Simulation summary

1. ordered ZrTe$_{0.5}$S$_{1.5}$ (C2/m, monoclinic), evaluated at temperature T = 300 K: r2SCAN+rVV10 phononic part of the thermal conductivity for heat flow along the crystallographic a axis 2.1 W m⁻¹ K⁻¹, b-axis lattice thermal conductivity 9.0 W m⁻¹ K⁻¹, lattice thermal conductivity along [001] 5.9 W m⁻¹ K⁻¹
2. Y$_4$PdIn (F-43m, cubic): r²SCAN mean atomic volume 27 Å^3/atom
3. V$_4$SnGeC$_2$ (P-6m2, hexagonal): r²SCAN V$_{zz}$(C) 0.13 ×10²¹ V/m², η of the EFG at C 0.00
4. Fe$_3$PtPd$_2$ (Pmmm, orthorhombic): GGA-PBEsol length of lattice vector a 2.676 Å, lattice parameter b 3.709 Å, unit cell dimension c 8.028 Å, density 11.99 g/cm3, average nearest-neighbor distance 2.642 Å, closest atom–atom distance 2.639 Å
5. LaNi4Zn (Cmmm): r²SCAN unscreened Drude plasma energy 4.16 eV, smallest principal Drude plasma energy ħω_p 3.93 eV, lowest volume plasmon energy E$_p$ 12.51 eV, LSPR quality factor −ε′/ε″ (λ = 633 nm) 0.30, percentage of solar radiation absorbed by an opaque slab 37 %, visible light transmittance of a 10 nm film 22 %
6. Sc$_2$ZrZn (P4/mmm, tetragonal): GGA-PBEsol electronic density of states near the Fermi level (within about 0.2 eV) 1.044 states/eV per atom, G$_H$ 41.37 GPa, Hill Young's modulus E$_H$ 105.4 GPa, elastic stiffness c11 126.3 GPa, elastic stiffness c12 45.20 GPa, elastic stiffness c13 63.15 GPa
7. Cu$_8$O$_7$ (I-4m2, tetragonal): r²SCAN average on-site force constant of Cu 200 N/m, average on-site force constant of O 206 N/m
8. Rb$_4$IrO$_4$ (C2/m, monoclinic): HSE06 theoretical energy gap 2.3 eV
9. ZnGaPS (R3m): HSE06 theoretical energy gap 2.8 eV
10. monoclinic ZrO$_2$, holes: r2SCAN+SOC thermoelectric power (TEP) at 900 K with doping of 1e+18 per cubic centimetre 792 uV/K, thermoelectric power (TEP) at 900 K with doping of 1e+19 per cubic centimetre 594 uV/K, thermoelectric power (TEP) at 900 K with doping of 1e+20 per cubic centimetre 395 uV/K, thermoelectric power (TEP) at 900 K with doping of 1e+21 per cubic centimetre 199 uV/K
11. ScNi$_2$Si$_2$ (I4/mmm, tetragonal): r²SCAN mean atomic volume 14 Å^3/atom
12. Ti$_2$TaMo (Immm, orthorhombic): r²SCAN imaginary part of the dielectric constant due to interband transitions at 3 eV 17, imaginary part of the dielectric constant due to interband transitions at 5 eV 13